formula & functional & remark & result \\
\hline
Sr4P2O(001) [I4/mmm]/SrY2O4(001) [Pnma] interface & r²SCAN+rVV10 with HSE06 band edges & - & valence band offset Ev(Sr4P2O) − Ev(SrY2O4) 2.66 eV; conduction band offset Ec(Sr4P2O) − Ec(SrY2O4) -0.74 eV \\
CuAlSe2(110) [I-42d]/Si(110) [Fd-3m] interface & r²SCAN+rVV10 with dielectric-dependent hybrid r²SCAN band edges & not checked against measurements & valence band offset Ev(CuAlSe2) − Ev(Si) -0.84 eV; conduction band offset Ec(CuAlSe2) − Ec(Si) 0.61 eV \\
RbLaO2(10-14) [R-3m]/PdS2(001) [Pbca] interface & r²SCAN+rVV10 with HSE06 band edges & - & valence band offset Ev(RbLaO2) − Ev(PdS2) -0.44 eV; conduction band offset Ec(RbLaO2) − Ec(PdS2) 3.40 eV \\
PtS(101) [P42/mmc]/CsAu(110) [Pm-3m] interface & r²SCAN+rVV10 with HSE06 band edges & - & valence band offset Ev(PtS) − Ev(CsAu) -0.184 eV; conduction band offset Ec(PtS) − Ec(CsAu) 0.313 eV \\
Pnma SrHfO3(010) on R-3m CuGaO2(01-12) & r²SCAN+rVV10 with HSE06 band edges & - & valence band offset Ev(SrHfO3) − Ev(CuGaO2) -2.34 eV; conduction band offset Ec(SrHfO3) − Ec(CuGaO2) 0.96 eV \\
P-4m2 InGaAs2(100) [zincblende (110)] on I-42d CuInSe2(110) & HSE06 hybrid DFT & not checked against measurements & valence band offset Ev(InGaAs2) − Ev(CuInSe2) 0.26 eV; conduction band offset Ec(InGaAs2) − Ec(CuInSe2) 0.11 eV \\
LaVO4(010) [P21/c]/GaAs(110) [F-43m] interface & r²SCAN+rVV10 with HSE06 band edges & - & valence band offset Ev(LaVO4) − Ev(GaAs) -4.13 eV; conduction band offset Ec(LaVO4) − Ec(GaAs) -0.319 eV \\
Sr2Sn(001) [Pnma]/MgGeAs2(110) [I-42d] interface & r²SCAN+rVV10 with HSE06 band edges & - & valence band offset Ev(Sr2Sn) − Ev(MgGeAs2) 0.99 eV; conduction band offset Ec(Sr2Sn) − Ec(MgGeAs2) 0.01 eV \\
PrScO3(100) [Pnma]/Rb2O(110) [Fm-3m] interface, lattice match 2 & r²SCAN+rVV10 with HSE06 band edges & 4f levels left out & valence band offset Ev(PrScO3) − Ev(Rb2O) -1.93 eV; conduction band offset Ec(PrScO3) − Ec(Rb2O) 1.39 eV \\
R-3m GeSb2Te4(0001) on I41/amd TiO2(101) & r²SCAN+rVV10 with HSE06 band edges & - & valence band offset Ev(GeSb2Te4) − Ev(TiO2) 3.40 eV \\
NiWO4(010) [P2/c]/ZnWO4(010) [P2/c] interface, lattice match 2 & r²SCAN+rVV10 with HSE06 band edges & - & valence band offset Ev(NiWO4) − Ev(ZnWO4) 0.700 eV; conduction band offset Ec(NiWO4) − Ec(ZnWO4) 0.239 eV \\
YOF(0001) [R-3m]/Ca2SnO4(010) [Pbam] interface & r²SCAN+rVV10 with HSE06 band edges & - & valence band offset Ev(YOF) − Ev(Ca2SnO4) -0.07 eV; conduction band offset Ec(YOF) − Ec(Ca2SnO4) 2.11 eV \\
I-42d CdSnAs2(101) on I-42d ZnSnAs2(101), fit 2 & HSE06 hybrid DFT & not checked against measurements & valence band offset Ev(CdSnAs2) − Ev(ZnSnAs2) 0.02 eV; conduction band offset Ec(CdSnAs2) − Ec(ZnSnAs2) -0.46 eV \\
NaI(100) [Fm-3m]/LiBr(100) [Fm-3m] interface & r²SCAN+rVV10 with HSE06 band edges & - & valence band offset Ev(NaI) − Ev(LiBr) 0.92 eV; conduction band offset Ec(NaI) − Ec(LiBr) -0.75 eV \\
P42/n Ag4SiO4(111) on I23 Bi12GeO20(110) & r²SCAN+rVV10 with HSE06 band edges & - & valence band offset Ev(Ag4SiO4) − Ev(Bi12GeO20) 0.80 eV \\
WS2(0001) [P63/mmc]/GeO2(110) [P42/mnm] interface & r²SCAN+rVV10 with HSE06 band edges & - & valence band offset Ev(WS2) − Ev(GeO2) 3.58 eV; conduction band offset Ec(WS2) − Ec(GeO2) 1.34 eV \\